Simulation summary

Formula & Symmetry & System & Method & Peak relaxation-time-normalized power factor at 300 K [×10¹⁰ W/(m K² s)] & Peak relaxation-time-normalized power factor at 600 K [×10¹⁰ W/(m K² s)] & Peak relaxation-time-normalized power factor at 900 K [×10¹⁰ W/(m K² s)] \\
\hline
Bi4V2O11 & Cm & electrons & r2SCAN+SOC & 5.0 & 10 & 13 \\